Simulation summary

When monoclinic CoInTiS3 (cobalt indium titanium sulfide) in P2_1/m is calculated with r²SCAN, the maximum sphere-projected spin moment is 1.73 μB.
We ran r²SCAN+U on orthorhombic MgCoGeO4 in Imma and found that its maximum sphere-projected spin moment is 2.58 μB and its total energy of the lowest non-AM ordering minus that of the lowest AM ordering is -4.0 meV per magnetic atom.
When tetragonal W2Fe5SiB2 in P4/mbm is calculated with r²SCAN, the maximum sphere-projected spin moment is 0.95 μB and the total energy of the lowest non-AM ordering minus that of the lowest AM ordering is -4.4 meV per magnetic atom.
When monoclinic Ba2LaFeO5 (barium lanthanum iron oxide) in P2_1/c is calculated with r²SCAN+U, the maximum sphere-projected spin moment is 3.71 μB and the total energy of the lowest non-AM ordering minus that of the lowest AM ordering is -1.3 meV per magnetic atom.